Simulation summary

formula	symmetry	theory	result
Ir4GeSi	P4/mmm	LDA	unit cell volume 89.74 Å³; number of formula units Z 1
Ga2O3 (gallia)	P6_3/mmc	HSE06	cell volume (10 atoms) 101.8 Å³